Computed values

Q: What does MACE-MPA-0 (machine-learned potential) give for GeWO5 [Amm2]?
A: The unit-cell volume is 183.6 Å³ and the number of formula units Z is 2.

Q: What does DFT (r2SCAN) give for CrNiSi [Pnma, orthorhombic]?
A: The unit-cell volume (Z = 4) is 147.5 Å³ and the volume per atom is 12.29 Å³.

Q: What does DFT (PBEsol) give for HfNb3Si2C6 [P3m1]?
A: The unit-cell volume (Z = 1) is 155.9 Å³.

Q: What does hybrid DFT (HSE06) give for Ag$_3$Pd$_5$ [Cmmm, orthorhombic]?
A: The unit-cell volume (16 atoms) is 253.9 Å³.

Task: estimate the DFT (PBEsol) result for AgCdO$_2$ [R$\bar{3}$m, rhombohedral].
Answer: unit-cell volume (hexagonal axes, 12 atoms) 151.3 Å³

Task: estimate the r2SCAN+U result for Cl$_6$Hg$_2$NaU [Fm$\bar{3}$m, cubic].
Answer: unit-cell volume (Z = 4) 1264 Å³

Q: What does PET-OMat-S (machine-learned potential) give for Ga$_3$Si$_5$Ti$_4$ [Cm, monoclinic]?
A: The unit-cell volume is 361.5 Å³ and the number of atoms in the cell is 24.

Task: estimate the DFT (r2SCAN) result for MnNbRu$_2$ [P4/mmm, tetragonal].
Answer: unit-cell volume 58.80 Å³ and number of atoms in the cell 4

Q: What does DFT (PBEsol) give for CdMgS$_3$Sn [Cm, monoclinic]?
A: The unit-cell volume (12 atoms) is 244.6 Å³.

Task: estimate the hybrid DFT (HSE06) result for AgBi$_3$I$_2$O$_4$ [Amm2, orthorhombic].
Answer: unit-cell volume (20 atoms) 426.8 Å³

Task: estimate the rigid-ion Morse (force field) result for O$_6$Si$_2$Zr [C222, orthorhombic].
Answer: unit-cell volume 319.3 Å³ and number of formula units Z 2

Q: What does DFT (PBEsol) give for Pd2HfGa [Fm-3m]?
A: The unit-cell volume (16 atoms) is 255.0 Å³.

Q: What does DFT (PBE) give for C$_3$Nb$_3$NiRu$_2$ [Pmma, orthorhombic]?
A: The unit-cell volume (Z = 2) is 210.4 Å³.

Task: estimate the PET-OMat-S (machine-learned potential) result for GeSc$_3$Te$_2$ [C2/c, monoclinic].
Answer: unit-cell volume (24 atoms) 580.6 Å³

Q: What does r2SCAN+rVV10 give for F$_2$O$_6$P$_2$Te [P$\bar{3}$, trigonal]?
A: The unit-cell volume is 154.6 Å³ and the number of atoms in the cell is 11.

Q: What does DFT (PBEsol) give for GeO$_6$PbSiSr [Pmmm, orthorhombic]?
A: The unit-cell volume (Z = 1) is 105.6 Å³.